r2SCAN run on tetragonal ordered Hf1.5Zr0.5Pt (P4mm) finished: reflectance (450 nm) = 54 %, reflectance (550 nm) = 60 %, reflectance (633 nm) = 59 %, reflectance (650 nm) = 58 %
r2SCAN run on tetragonal Sc2AsSe (P4/mmm) finished: reflectance (450 nm) = 31 %, reflectance (550 nm) = 30 %, reflectance (633 nm) = 27 %, reflectance (650 nm) = 27 %
r²SCAN+rVV10 run on monoclinic Ba3Ag2As4 (C2/m) finished: reflectance (450 nm) = 38 %, reflectance (550 nm) = 36 %, reflectance (633 nm) = 36 %, reflectance (650 nm) = 36 %
r2SCAN run on cubic Sc4Pd7Ga6 (Im-3m) finished: reflectance (450 nm) = 40 %, reflectance (550 nm) = 45 %, reflectance (633 nm) = 56 %, reflectance (650 nm) = 57 %
r2SCAN run on monoclinic Ca8Au2Bi (C2/m) finished: reflectance (450 nm) = 46 %, reflectance (550 nm) = 54 %, reflectance (633 nm) = 59 %, reflectance (650 nm) = 59 %
r2SCAN run on orthorhombic ZrPdAl2 (Cmcm) finished: reflectance (450 nm) = 48 %, reflectance (550 nm) = 54 %, reflectance (633 nm) = 56 %, reflectance (650 nm) = 56 %
r2SCAN run on Y3CuAl2 (P4/mmm) finished: reflectance (450 nm) = 55 %, reflectance (550 nm) = 58 %, reflectance (633 nm) = 53 %, reflectance (650 nm) = 53 %
r²SCAN+rVV10 run on rhombohedral Ti2Se2S (R-3m) finished: reflectance (450 nm) = 39 %, reflectance (550 nm) = 39 %, reflectance (633 nm) = 39 %, reflectance (650 nm) = 39 %
r2SCAN run on hexagonal ZrZnAl (P63/mmc) finished: reflectance (450 nm) = 42 %, reflectance (550 nm) = 47 %, reflectance (633 nm) = 50 %, reflectance (650 nm) = 51 %
r2SCAN run on orthorhombic Sc6Rh5Sn (Immm) finished: reflectance (450 nm) = 32 %, reflectance (550 nm) = 33 %, reflectance (633 nm) = 49 %, reflectance (650 nm) = 52 %
r2SCAN run on ZrCoNi2 (P4/mmm) finished: reflectance (450 nm) = 60 %, reflectance (550 nm) = 67 %, reflectance (633 nm) = 64 %, reflectance (650 nm) = 63 %
r2SCAN run on orthorhombic ZrPd2Au (Pmmn) finished: reflectance (450 nm) = 51 %, reflectance (550 nm) = 50 %, reflectance (633 nm) = 49 %, reflectance (650 nm) = 48 %
r2SCAN run on tetragonal Sr2Pt3CuSb4 (P-4m2) finished: reflectance (450 nm) = 38 %, reflectance (550 nm) = 38 %, reflectance (633 nm) = 47 %, reflectance (650 nm) = 50 %
r2SCAN run on orthorhombic ordered Mg1.5Zn0.5Ga (Cmmm) finished: reflectance (450 nm) = 78 %, reflectance (550 nm) = 73 %, reflectance (633 nm) = 66 %, reflectance (650 nm) = 67 %
r2SCAN run on orthorhombic Ca3RhPd2 (Cmmm) finished: reflectance (450 nm) = 52 %, reflectance (550 nm) = 63 %, reflectance (633 nm) = 68 %, reflectance (650 nm) = 69 %
r²SCAN+rVV10 run on cubic SrAu2Bi (Fm-3m) finished: reflectance (450 nm) = 55 %, reflectance (550 nm) = 55 %, reflectance (633 nm) = 69 %, reflectance (650 nm) = 71 %
r2SCAN run on tetragonal FeRh4Zn2Sn (P4/mmm) finished: reflectance (450 nm) = 58 %, reflectance (550 nm) = 54 %, reflectance (633 nm) = 54 %, reflectance (650 nm) = 54 %
r2SCAN run on Y5RhS4 (I4/mmm) finished: reflectance (450 nm) = 40 %, reflectance (550 nm) = 29 %, reflectance (633 nm) = 43 %, reflectance (650 nm) = 45 %
r2SCAN run on monoclinic Mg4In5Sn2 (P2/m) finished: reflectance (450 nm) = 76 %, reflectance (550 nm) = 83 %, reflectance (633 nm) = 86 %, reflectance (650 nm) = 86 %
r2SCAN run on tetragonal Y4Rh3Ir (P4/mmm) finished: reflectance (450 nm) = 32 %, reflectance (550 nm) = 47 %, reflectance (633 nm) = 59 %, reflectance (650 nm) = 61 %
r2SCAN run on hexagonal ErNiIn (P-62m) finished: reflectance (450 nm) = 48 %, reflectance (550 nm) = 53 %, reflectance (633 nm) = 50 %, reflectance (650 nm) = 51 %
r2SCAN run on Sr2Mg4Au3In (P-4m2) finished: reflectance (450 nm) = 67 %, reflectance (550 nm) = 78 %, reflectance (633 nm) = 79 %, reflectance (650 nm) = 78 %
r2SCAN run on orthorhombic La4IrSn3 (Pmm2) finished: reflectance (450 nm) = 45 %, reflectance (550 nm) = 44 %, reflectance (633 nm) = 46 %, reflectance (650 nm) = 46 %
r2SCAN run on rhombohedral BaSr2Zn9 (R-3m) finished: reflectance (450 nm) = 60 %, reflectance (550 nm) = 65 %, reflectance (633 nm) = 78 %, reflectance (650 nm) = 79 %
r2SCAN run on orthorhombic ordered Hf1.5Zr0.5Ge (Fmm2) finished: reflectance (450 nm) = 45 %, reflectance (550 nm) = 45 %, reflectance (633 nm) = 47 %, reflectance (650 nm) = 48 %
r2SCAN run on In2Sn7 (P-31m) finished: reflectance (450 nm) = 85 %, reflectance (550 nm) = 86 %, reflectance (633 nm) = 85 %, reflectance (650 nm) = 84 %
r2SCAN run on orthorhombic ScPS (Pnma) finished: reflectance (450 nm) = 44 %, reflectance (550 nm) = 41 %, reflectance (633 nm) = 39 %, reflectance (650 nm) = 39 %
r2SCAN run on tetragonal Fe5B2P (I4/mcm) finished: reflectance (450 nm) = 47 %, reflectance (550 nm) = 49 %, reflectance (633 nm) = 54 %, reflectance (650 nm) = 54 %
r2SCAN run on CaCu6Au6 (Immm) finished: reflectance (450 nm) = 53 %, reflectance (550 nm) = 61 %, reflectance (633 nm) = 71 %, reflectance (650 nm) = 73 %
r2SCAN run on triclinic Pd4Pt3P2 (P-1) finished: reflectance (450 nm) = 49 %, reflectance (550 nm) = 52 %, reflectance (633 nm) = 56 %, reflectance (650 nm) = 56 %